DFT results

GaPd12Sc3 in P4/mmm; r²SCAN; unscreened plasma energy of free electrons: 3.81 eV; least unscreened plasma energy over polarisations: 3.15 eV; lowest plasmon: 9.16 eV; sunlight absorbed by an opaque piece: 43 %; daylight through a 10 nm film: 12 %; width of hyperbolic range: 0.00 eV